Simulation summary

Zr2SSe2Te (space group P3m1) by r2SCAN+rVV10 => unit cell volume 159.3 Å³, number of atoms in the cell 6